According to BEEF-vdW, cubic NO2 [Im-3] has a unit cell volume of 520.5 Å³ and a number of formula units Z of 12.
According to DFT-r2SCAN, As2BaFe2 [I4/mmm, No. 139] has a unit cell volume (Z = 2) of 215.2 Å³ and a volume per atom of 21.52 Å³.
According to DFT-PBEsol, CuEuFTe [P4/nmm, No. 129] has a unit cell volume of 154.1 Å³ and a number of atoms in the cell of 8.
According to DFT-PBEsol, Ga2Se3 [P6122, No. 178] has a unit cell volume of 738.6 Å³ and a number of formula units Z of 6.
At the LAK level, Rh2InSn [P4/mmm] shows a unit cell volume of 70.33 Å³, a number of formula units Z of 1 and a volume per atom of 17.58 Å³.
At the DFT-PBE level, C5Ta4V [C2/m, No. 12] shows a unit cell volume (Z = 2) of 217.6 Å³.
At the SevenNet-l3i5 (machine-learned potential) level, HfIn2Y2 [Immm, No. 71] (remark: doubtful: it relaxed to a cell whose proportions differ from the given one's by over 8%) shows a unit cell volume (10 atoms) of 269.2 Å³.
At the PET-OMAD-S+D3(BJ) (machine-learned potential) level, C4H10Se [P21, No. 4] shows a unit cell volume of 263.4 Å³ and a number of atoms in the cell of 30.